{"compound": "InSnBr2F", "space_group": "P21/m", "method": "r2SCAN+rVV10 shifted to the HSE06 gap", "photon energy hν at the 1 per micron onset of direct absorption [eV]": 2.91, "calculated blueshift of the absorption onset from the bandgap [eV]": 0.16, "photon energy hν at the 10 per micron onset of direct absorption [eV]": 3.37, "optical absorption coefficient for vertical transitions at a wavelength of 589 nm [per μm]": 0.00, "theoretical maximum power conversion efficiency of a 0.5 μm thick solar cell from direct absorption [%]": 5.3}
{"compound": "BaPb2BrF5", "space_group": "P4/nmm", "method": "r2SCAN shifted to the HSE06 gap with spin–orbit coupling", "photon energy hν at the 1 per micron onset of direct absorption [eV]": 4.23, "calculated blueshift of the absorption onset from the bandgap [eV]": 0.25, "photon energy hν at the 10 per micron onset of direct absorption [eV]": 4.58, "optical absorption coefficient for vertical transitions at a wavelength of 589 nm [per μm]": 0.00, "theoretical maximum power conversion efficiency of a 0.5 μm thick solar cell from direct absorption [%]": 0.0}
{"compound": "C8H7ClO2S", "space_group": "P2_1/c", "method": "r2SCAN+rVV10 shifted to the HSE06 gap", "photon energy hν at the 1 per micron onset of direct absorption [eV]": 4.10, "calculated blueshift of the absorption onset from the bandgap [eV]": 0.13, "photon energy hν at the 10 per micron onset of direct absorption [eV]": 4.53, "optical absorption coefficient for vertical transitions at a wavelength of 589 nm [per μm]": 0.00, "theoretical maximum power conversion efficiency of a 0.5 μm thick solar cell from direct absorption [%]": 0.0}
{"compound": "ZnTeO3", "space_group": "Pnma", "method": "r2SCAN shifted to the HSE06 gap", "photon energy hν at the 1 per micron onset of direct absorption [eV]": 4.84, "calculated blueshift of the absorption onset from the bandgap [eV]": 0.21, "photon energy hν at the 10 per micron onset of direct absorption [eV]": 5.10, "optical absorption coefficient for vertical transitions at a wavelength of 589 nm [per μm]": 0.00, "theoretical maximum power conversion efficiency of a 0.5 μm thick solar cell from direct absorption [%]": 0.0}
{"compound": "C15H12N2O6", "space_group": "P-1", "method": "r2SCAN+rVV10 shifted to the HSE06 gap", "photon energy hν at the 1 per micron onset of direct absorption [eV]": 4.05, "calculated blueshift of the absorption onset from the bandgap [eV]": 0.18, "photon energy hν at the 10 per micron onset of direct absorption [eV]": 4.51, "optical absorption coefficient for vertical transitions at a wavelength of 589 nm [per μm]": 0.00, "theoretical maximum power conversion efficiency of a 0.5 μm thick solar cell from direct absorption [%]": 0.0}
{"compound": "goosecreekite (CaAl2Si6O16·5H2O)", "method": "r2SCAN shifted to the HSE06 gap", "photon energy hν at the 1 per micron onset of direct absorption [eV]": 7.73, "calculated blueshift of the absorption onset from the bandgap [eV]": 0.64, "photon energy hν at the 10 per micron onset of direct absorption [eV]": 8.87, "optical absorption coefficient for vertical transitions at a wavelength of 589 nm [per μm]": 0.00, "theoretical maximum power conversion efficiency of a 0.5 μm thick solar cell from direct absorption [%]": 0.0}
{"compound": "SrZn2Br6", "space_group": "C2/c", "method": "r2SCAN+rVV10 shifted to the HSE06 gap", "photon energy hν at the 1 per micron onset of direct absorption [eV]": 4.80, "calculated blueshift of the absorption onset from the bandgap [eV]": 0.09, "photon energy hν at the 10 per micron onset of direct absorption [eV]": 5.54, "optical absorption coefficient for vertical transitions at a wavelength of 589 nm [per μm]": 0.00, "theoretical maximum power conversion efficiency of a 0.5 μm thick solar cell from direct absorption [%]": 0.0}
{"compound": "Ba3SrCo4O12", "space_group": "Pmm2", "method": "r2SCAN+U shifted to the HSE06 gap", "photon energy hν at the 1 per micron onset of direct absorption [eV]": 2.94, "calculated blueshift of the absorption onset from the bandgap [eV]": 0.14, "photon energy hν at the 10 per micron onset of direct absorption [eV]": 3.13, "optical absorption coefficient for vertical transitions at a wavelength of 589 nm [per μm]": 0.00, "theoretical maximum power conversion efficiency of a 0.5 μm thick solar cell from direct absorption [%]": 5.2}
{"compound": "NaLiTl2F8", "space_group": "P2/m", "method": "r2SCAN shifted to the HSE06 gap", "photon energy hν at the 1 per micron onset of direct absorption [eV]": 4.72, "calculated blueshift of the absorption onset from the bandgap [eV]": 0.65, "photon energy hν at the 10 per micron onset of direct absorption [eV]": 5.01, "optical absorption coefficient for vertical transitions at a wavelength of 589 nm [per μm]": 0.00, "theoretical maximum power conversion efficiency of a 0.5 μm thick solar cell from direct absorption [%]": 0.0}
{"compound": "C10H2F4", "space_group": "P2_1/c", "method": "r2SCAN+rVV10 shifted to the HSE06 gap", "photon energy hν at the 1 per micron onset of direct absorption [eV]": 3.98, "calculated blueshift of the absorption onset from the bandgap [eV]": 0.26, "photon energy hν at the 10 per micron onset of direct absorption [eV]": 4.04, "optical absorption coefficient for vertical transitions at a wavelength of 589 nm [per μm]": 0.00, "theoretical maximum power conversion efficiency of a 0.5 μm thick solar cell from direct absorption [%]": 0.0}
{"compound": "CaHfTi2O7", "space_group": "P-1", "method": "r2SCAN shifted to the HSE06 gap", "photon energy hν at the 1 per micron onset of direct absorption [eV]": 4.68, "calculated blueshift of the absorption onset from the bandgap [eV]": 0.05, "photon energy hν at the 10 per micron onset of direct absorption [eV]": 4.98, "optical absorption coefficient for vertical transitions at a wavelength of 589 nm [per μm]": 0.00, "theoretical maximum power conversion efficiency of a 0.5 μm thick solar cell from direct absorption [%]": 0.0}
{"compound": "Fr2PtF6", "space_group": "P-3m1", "method": "r2SCAN shifted to the HSE06 gap", "photon energy hν at the 1 per micron onset of direct absorption [eV]": 5.07, "calculated blueshift of the absorption onset from the bandgap [eV]": 0.13, "photon energy hν at the 10 per micron onset of direct absorption [eV]": 7.21, "optical absorption coefficient for vertical transitions at a wavelength of 589 nm [per μm]": 0.00, "theoretical maximum power conversion efficiency of a 0.5 μm thick solar cell from direct absorption [%]": 0.0}